First-principles data

DFT (r2SCAN) gives MoCo8 in I4/mmm, tetragonal (remark: doubtful) a cell volume (Z = 2) of 204.0 Å³. DFT (PBE) gives NbOSe in Cmmm, orthorhombic a cell volume (12 atoms) of 202.0 Å³. DFT (r2SCAN) gives NiAgIn4 in P4/mmm a cell volume (Z = 1) of 129.7 Å³ and a volume per atom of 21.62 Å³. DFT (r2SCAN) predicts that monoclinic TbHO2 has a cell volume (Z = 2) of 90.42 Å³. rev-vdW-DF2 gives Zr4S4Se3Te in P3m1, trigonal a cell volume of 291.0 Å³, a number of formula units Z of 1 and a volume per atom of 24.25 Å³. DFT (r2SCAN) gives cubic quadruple perovskite HgMn7O12 a cell volume of 401.2 Å³ and a number of formula units Z of 2. r2SCAN+rVV10 gives PaHfS4 in C2/m a cell volume of 297.2 Å³ and a number of formula units Z of 2. DFT (r2SCAN) gives Ti6MnAs in Pm-3, cubic a cell volume of 128.2 Å³, a number of atoms in the cell of 8 and a volume per atom of 16.03 Å³. DFT (r2SCAN) gives MnPdPt in Pmm2 a cell volume (Z = 8) of 355.7 Å³. DFT (PBEsol) gives BaAu2Si in P6_3/mmc, hexagonal a cell volume (8 atoms) of 191.5 Å³ and a volume per atom of 23.94 Å³. PBE+D3(BJ) gives ZrSn2S3Se3 in P3m1, trigonal a cell volume (9 atoms) of 213.7 Å³ and a volume per atom of 23.74 Å³. hybrid DFT (HSE06) predicts that Ge4As7N in R3, rhombohedral has a cell volume (hexagonal axes, Z = 3) of 682.8 Å³. PET-OMat-S (machine-learned potential) gives MgZn2SSe2 in P3m1, trigonal a cell volume of 114.4 Å³, a number of atoms in the cell of 6 and a volume per atom of 19.07 Å³. r2SCAN+rVV10 gives Ba2GeAsP in P2_1/m, monoclinic a cell volume (Z = 2) of 305.9 Å³ and a volume per atom of 30.59 Å³. DFT (r2SCAN) predicts that LiCa2CuH6 in Fm-3m, cubic has a cell volume (40 atoms) of 376.0 Å³. DFT (r2SCAN) predicts that Pt3Se2 in R32, rhombohedral has a cell volume (hexagonal axes, 15 atoms) of 282.3 Å³. EAM (force field) gives AuAg in Pm, monoclinic a cell volume (6 atoms) of 101.0 Å³. DFT (r2SCAN) gives YZnGa in P6_3/mmc, hexagonal a cell volume (Z = 2) of 120.5 Å³. DFT (PBEsol) predicts that HfAgGa in Amm2, orthorhombic has a cell volume of 104.7 Å³, a number of formula units Z of 2 and a volume per atom of 17.45 Å³. DFT (r2SCAN) gives CuAl in I41/amd a cell volume (Z = 4) of 105.4 Å³. DFT (r2SCAN) gives La2Th2O7 in R-3m, rhombohedral a cell volume (hexagonal axes, 33 atoms) of 510.2 Å³ and a volume per atom of 15.46 Å³. DFT (r2SCAN) gives PbSnF6 in R-3, rhombohedral a cell volume (hexagonal axes) of 415.4 Å³ and a number of formula units Z of 3. r2SCAN+rVV10 predicts that Cs2AgTaS4 in Fddd has a cell volume of 2036 Å³ and a number of formula units Z of 8. rev-vdW-DF2 gives Nb2Pd in Fmmm, orthorhombic a cell volume of 201.3 Å³ and a number of formula units Z of 4.